Calculated properties

r2SCAN meta-GGA run on Y3Ru3Zn (space group Cmcm) finished: V/N = 21 Å³/atom
SevenNet-l3i5 (machine-learned potential) run on ZrNiCuAl (space group P-6m2) finished: V/N = 15 Å³/atom
SCAN+rVV10 run on CsInBr3 (space group Fm-3m) finished: V/N = 37 Å³/atom
r2SCAN meta-GGA run on Cs2Os2OF10 (space group P2/c) finished: V/N = 18 Å³/atom